Simulation summary

[r2SCANh] MnPS3 [C2/m]: cell volume = 431.8 Å³, number of atoms in the cell = 20, volume per atom = 21.59 Å³
[r2SCAN+rVV10] NpPb₂Cs₃S₆ [C2/m, No. 12]: unit cell volume (Z = 2) = 733.9 Å³
[r2SCAN] Al₂GaSc₃N₆ [P3̄m1, No. 164]: unit cell volume (12 atoms) = 120.0 Å³
[SevenNet-0+D3(BJ) (machine-learned potential)] Al₂BiScO₆ [P4₂/mcm, No. 132]: unit cell volume = 203.0 Å³, number of formula units Z = 2
[PBEsol] In₄Zr₄TiHf [P4/m, No. 83]: volume of the unit cell = 218.3 Å³, number of formula units Z = 1
[MACE-MPA-0+D3(BJ) (machine-learned potential)] berndtite (tin(IV) sulfide) [P3̄m1, No. 164]: volume of the unit cell (Z = 1) = 66.60 Å³, volume per atom = 22.20 Å³
[r2SCAN] NbTa₃Ti₂ [P2₁/m, No. 11]: cell volume = 213.8 Å³, number of atoms in the cell = 12
[PBE] Be₂PN₃ [Cc, No. 9]: cell volume (Z = 4) = 189.8 Å³
[PET-OMat-S (machine-learned potential)] Ga₂AuRe [Pmma, No. 51]: unit cell volume (Z = 2) = 132.1 Å³
[r2SCAN] Cd₁₇La₂ [R3̄m, No. 166]: volume of the conventional unit cell (hexagonal axes, 57 atoms) = 1300 Å³, volume per atom = 22.81 Å³
[PBEsol] CoRhMo [P2₁/m, No. 11]: unit-cell volume = 77.18 Å³, number of atoms in the cell = 6
[PBEsol] Pb2RuTiO6 [I4/m]: cell volume V = 241.4 Å³, number of atoms in the cell = 20, volume per atom = 12.07 Å³
[r2SCAN] Al₃GaN₄ [Pmn2₁, No. 31]: volume of the conventional unit cell = 170.4 Å³, number of atoms in the cell = 16
[r2SCAN] cubic perovskite TaSrO₃: cell volume V = 65.83 Å³, number of atoms in the cell = 5, volume per atom = 13.17 Å³
[r2SCAN+rVV10] In₂Ge₂Te₅ [P2₁/m, No. 11]: volume of the conventional unit cell (36 atoms) = 1133 Å³, volume per atom = 31.48 Å³
[r2SCANh] GaSe [I4/mcm]: unit cell volume = 381.0 Å³, number of atoms in the cell = 16